Simulation summary

crystal & space group & method & Fermi-level DOS including spin-orbit effects [per eV per atom] & cohesive energy per atom with spin-orbit coupling (SOC) [eV per atom] \\
\hline
ScTaN2 & P63/mmc & DFT (r2SCAN) & 0.006 & 7.14 \\